DFT results

## AgBi2InS5 in Cmc2_1
r2SCAN with HSE06 band edges results
p-type pinning level above the valence band edge: 0.49 eV
n-type Fermi-level limit below the conduction band edge: 0.60 eV

## Ca5MgTe6 in C2/m
r2SCAN+rVV10 with HSE06 band edges results
p-type pinning level above the valence band edge: -0.29 eV
n-type Fermi-level limit below the conduction band edge: 0.07 eV

## Rb5LiO2Te in P4/mmm
r2SCAN+rVV10 with HSE06 band edges results
remark: only lower bounds
p-type pinning level above the valence band edge: 0.36 eV
n-type Fermi-level limit below the conduction band edge: -0.51 eV

## Sr4Cu2O7 in P2_1/c
r2SCAN with HSE06 band edges results
p-type pinning level above the valence band edge: 0.80 eV
n-type Fermi-level limit below the conduction band edge: -0.73 eV

## ordered Sr0.75Ca0.25O in Cmmm
r2SCAN with HSE06 band edges results
remark: only lower bounds
p-type pinning level above the valence band edge: 0.19 eV
n-type Fermi-level limit below the conduction band edge: 0.02 eV

## brownmillerite-type dicalcium aluminate
r2SCAN with HSE06 band edges results
remark: only lower bounds
p-type pinning level above the valence band edge: 0.32 eV
n-type Fermi-level limit below the conduction band edge: 0.65 eV